Computed values

DFT (r2SCAN) predicts that CrRe$_2$Ir$_2$ [No. 194] has a density of 18.95 g/cm³, a cohesive energy of 6.71 eV/atom and a states at Fermi level of 0.66 per eV per atom. PET-OMAD-S (machine-learned potential) predicts that TiNiSb [No. 216] has a bulk modulus of 127 GPa.